Simulation summary

Al4BAs3Sb2 (R3m) was studied in r²SCAN, where its volume equals 24 Å³ per atom. monoclinic ScGaAl₂O₆ (C2/c, no. 15) was studied in r²SCAN, where its nearest neighbours (Al–O) equals 1.75 Å, its nearest neighbours (Ga–O) equals 1.92 Å and its nearest neighbours (Sc–O) equals 2.03 Å. Within HSE06, rhombohedral Ge₅Te₆ (R3̄m, no. 166) is found to have a density of 6.17 g/cm³ and an energy above competing phases of 53 meV/atom. Within r²SCAN, orthorhombic Zr₄IrZn₃ (Pmmm, no. 47) is found to have an interband ε2 (0.5 eV) of 33, an interband ε2 (0.75 eV) of 44, an interband ε2 (1 eV) of 42, an interband ε2 (1.25 eV) of 34, an interband ε2 (1.5 eV) of 30 and an interband ε2 (2 eV) of 25. Free carriers (electrons) in orthorhombic K₂CuTaSe₄ (Fddd, no. 70) was studied in HSE06 + spin-orbit coupling, where its Seebeck coefficient at 900 K (doping 1e+18 per cm³) equals -759 μV/K, its Seebeck coefficient at 900 K (doping 1e+19 per cm³) equals -560 μV/K, its Seebeck coefficient at 900 K (doping 1e+20 per cm³) equals -362 μV/K and its Seebeck coefficient at 900 K (doping 1e+21 per cm³) equals -163 μV/K. Within r2SCAN+rVV10, monoclinic C₁₆H₁₄MnN₈ (P2₁/c, no. 14) is found to have a bulk modulus of 10 GPa. A vacancy on the indium sublattice next to a magnesium atom occupying an indium lattice site in bixbyite In₂O₃ was studied in r²SCAN, where its metastable transition level above valence band (-2/-3) equals 1.54 eV. Within r²SCAN, orthorhombic Tb₂GeB₂O₈ (Pbcn, no. 60) (remark: 4f levels left out) is found to have an energy above hull of 0.0 meV/atom and a density of 6.59 g/cm³. rhombohedral Cs₂RbRh₃F₁₂ (R3̄m, no. 166) was studied in r²SCAN, where its energy above hull equals 0.0 meV/atom, its cohesive energy equals 3.89 eV/atom and its density equals 4.78 g/cm³. Within HSE06, cubic CaSe₂ (Pa3̄, no. 205) is found to have a computed band gap of 3.1 eV. Within r²SCAN, K (Im-3m) is found to have a reflectance (450 nm) of 89 %, a reflectance (550 nm) of 92 %, a reflectance (633 nm) of 93 % and a reflectance (650 nm) of 94 %. Within r²SCAN, orthorhombic CuInGa (Pmmm, no. 47) is found to have an interband ε2 (3 eV) of 12 and an interband ε2 (5 eV) of 4.7.